DFT results

1. rutile-type iron(II) fluoride: Slack's formula on r²SCAN+U's elastic constants lattice thermal conductivity at 300 K from the Slack model 2.94 W/m-K